DFT results

According to r2SCAN, AgAlSnTe$_{3}$S in P1, triclinic has a conventional cell volume (7 atoms) of 221.0 Å³ and a volume per atom of 31.57 Å³.

At the r2SCAN level, AgBr in P42/mnm shows a conventional cell volume (8 atoms) of 252.4 Å³ and a volume per atom of 31.56 Å³.